C₁₇H₁₅N₂O₃P (P-1); r2SCAN+SOC; valence-band spin-splitting energy: 0.00 meV; valence-band spin-splitting constant: 0.00 eV Å; conduction-electron spin splitting: 0.00 meV; spin-splitting coefficient α for conduction electrons: 0.00 eV Å
Lu₃Ga₅O₁₂ garnet, interstitial hydrogen, in the growth that favours it most; r2SCAN with HSE06 band edges; formation energy (E_F = E_g/2): 0.70 eV
Ti₃Rh₂In₃ (P-62m); r2SCAN meta-GGA; colour parameter L*: 78; color coordinate a*: 0.00; b* coordinate in CIELAB colour space: 2; CIELAB chroma C*: 2
Zn₂Sn₂As₃P (C2); r2SCAN+rVV10 and r2SCAN; elastic tensor component C11: 117 GPa; elastic tensor component C12: 50.9 GPa; elastic tensor component C13: 35.6 GPa; elastic tensor component C22: 100 GPa; elastic tensor component C23: 51.6 GPa; elastic tensor component C33: 116 GPa
ErPdSb (F-43m); r2SCAN meta-GGA; lowest zone-center optical phonon frequency (negative if imaginary): 135.8 1/cm
VRh₂Pt (Ama2); r2SCAN meta-GGA; unscreened Drude plasma energy: 3.91 eV; smallest principal Drude plasma energy ħω_p: 3.84 eV; first (lowest) plasmon energy: 10.11 eV; solar absorptance α_s (opaque): 31 %; T_vis of a 10 nm film: 6 %; hyperbolic bandwidth: 0.00 eV
epsilon-Au₃In, Au_In + In_Au antisite pair, charge: 0; r2SCAN meta-GGA; formation energy of a close antisite pair: 0.43 eV
Sr3CaO4 (Cmmm), Sr on Ca's site, in the growth that favours it most; r2SCAN with HSE06 band edges (remark: Its formation energy is below zero at every Fermi level, so either the crystal takes up this defect in bulk, or a competing phase that would limit it isn't listed); ΔE_f(q = 0) with the Fermi energy at the VBM: -0.18 eV
SrCaAuSb (I-4m2); DFT-LDA; mean atomic volume: 26.4 Å3/atom
Cr2As (P4/nmm); r2SCAN meta-GGA; compression modulus: 83 GPa
Cs₂LaU₃O₁₂ (R-3m); r2SCAN meta-GGA; average QTAIM charge of Cs: 0.93 e; average QTAIM charge of La: 2.25 e; average QTAIM charge of U: 3.02 e; average QTAIM charge of O: -1.10 e
KCoTaSe₃ (P2₁/m); r2SCAN meta-GGA; electric field gradient (EFG) V_zz at potassium nuclei: -1.71 ×10²¹ V/m²; EFG asymmetry parameter η at the K site: 0.08; absolute value of eQV_zz/h at the potassium nucleus: 2.50 MHz; max. NQR freq. (K): 1.25 MHz; electric field gradient (EFG) V_zz at cobalt nuclei: 5.60 ×10²¹ V/m²; EFG asymmetry parameter η at the Co site: 0.76